Simulation summary

## strontium manganese vanadium oxide (Sr$_2$MnVO$_6$) in Fm$\bar{3}$m, #225
PBE+U results
largest atomic moment: 3.53 μB
magnetisation: 0.00 T
size of the spin polarisation at Fermi level: 0.0 %
lead of parallel spins over the best other order: -6 meV per magnetic atom

## barium lanthanum hydride (BaLa$_2$H$_6$) in I4/mmm, #139
DFT-r2SCAN results
largest atomic moment: 0.03 μB
magnetisation: 0.04 T
size of the spin polarisation at Fermi level: 14 %
lead of parallel spins over the best other order: 5 meV per magnetic atom

## manganese cobalt phosphide (MnCo$_4$P) in Pmn2$_1$, #31
DFT-r2SCAN results
largest atomic moment: 3.66 μB
magnetisation: 1.72 T
size of the spin polarisation at Fermi level: 17 %
lead of parallel spins over the best other order: 43 meV per magnetic atom

## intermetallic Sc$_2$GaAl in Amm2, #38
DFT-r2SCAN results
remark: the magnetic order is undecided
largest atomic moment: 0.19 μB
magnetisation: 0.00 T
size of the spin polarisation at Fermi level: 0.0 %
lead of parallel spins over the best other order: -1 meV per magnetic atom